DFT (r2SCAN) gives TaRhP (P-62m) a volume of 14.2 Å³/atom.

DFT (r2SCAN) predicts that Nb3Ir4Zn (P4/mmm) has a volume of 15.3 Å³/atom.

DFT (r2SCAN) predicts that Zr4Ir3Pd (Pm) has a volume of 18.5 Å³/atom.

DFT (r2SCAN) gives Mn4FeAl5 (P4/m) a volume of 13.7 Å³/atom.

DFT (r2SCAN) gives SrMnNiGe2 (I-4m2) a volume of 18.8 Å³/atom.

PET-MAD-S 1.6 (machine-learned potential) gives In3AlN2As2 (P3m1) a volume of 19.9 Å³/atom.

r2SCAN+rVV10 predicts that La6PtSe2S3 (C2/m) has a volume of 26.7 Å³/atom.

DFT (r2SCAN) predicts that Pb4SeTe3 (P-1) has a volume of 33.5 Å³/atom.

SevenNet-l3i5 (machine-learned potential) predicts that Sc2NiPd (P4/mmm) (3 + 3 superlattice) has a volume of 17.1 Å³/atom.

DFT (r2SCAN) gives Y3Sc2Zn3 (Immm) a volume of 23.2 Å³/atom.

hybrid DFT (HSE06) gives Ge2SiO6 (P42/mnm) a volume of 8.7 Å³/atom.

DFT (r2SCAN) predicts that AgLaO2 (R-3m) has a volume of 19.4 Å³/atom.